- Cr3Mn [Immm]: r2SCAN meta-GGA states at the Fermi level 0.62 per eV per atom
- BiScRuO6 [P-31c]: r2SCAN meta-GGA states at the Fermi level 0.12 per eV per atom
- Sr2CuZn2 [C2/m]: r2SCAN meta-GGA states at the Fermi level 0.58 per eV per atom
- LaPt2AuSi [P4/nmm]: r2SCAN meta-GGA states at the Fermi level 0.46 per eV per atom